Within r²SCAN, SbNbO4 (I41/a) is found to have a frequency of the highest optical mode at Γ in the computed cell of 763.5 cm^-1. Within PET-OMAD-S (machine-learned potential), Ti2AlAg (P4/mmm, no. 123) is found to have a frequency of the highest optical mode at Γ in the computed cell of 313.9 cm^-1 and a mixing energy relative to TiAl and TiAg in the P4/mmm structure of -6.138 meV atom⁻¹. Within SG4, CdHg4Se2STe2 (Cm, no. 8) is found to have a frequency of the highest optical mode at Γ in the computed cell of 245.2 cm^-1 and a mixing energy relative to CdHg4Se3Te2 and CdHg4S3Te2 in the Cm structure of 2.530 meV atom⁻¹. Mg2Hg4SeS5 (Cm, no. 8) was studied in HSE, where its frequency of the highest optical mode at Γ in the computed cell equals 341.6 cm^-1 and its mixing energy relative to MgHg2S3 and MgHg2Se3 in the Cmc21 structure equals 7.787 meV atom⁻¹.